First-principles data

rev-vdW-DF2 predicts that monoclinic GeNiP2Se6 (space group C2) (remark: another spin order may be lower) has a total magnetic moment of 1.92 μB/formula unit.
LDA predicts that HfZrFe4 (space group P-3m1) (remark: another spin order may be lower) has a total magnetic moment of 5.78 μB/formula unit.